Calculated properties

At the DFT-LDA level, C12H24N2S2 (P-1, No. 2) (at 3 GPa) shows a direction-averaged hole mass mh (harmonic mean) of 5.321 m₀.
According to vdW-DF-C09, LuHBr2 (P63/mmc, No. 194) has a direction-averaged hole mass mh (harmonic mean) of 0.858 m₀, a modulus of rigidity (Hill average) of 22.00 GPa, a Hill Young's modulus EH of 54.59 GPa, a c11 of 115.6 GPa and a c12 of 27.78 GPa.
According to HLE16, HfSiGe2O8 (P2/m, No. 10) has a direction-averaged hole mass mh (harmonic mean) of 2.099 m₀.
At the DFT-LDA level, InCsS2 (R-3m, No. 166) shows a direction-averaged hole mass mh (harmonic mean) of 0.690 m₀.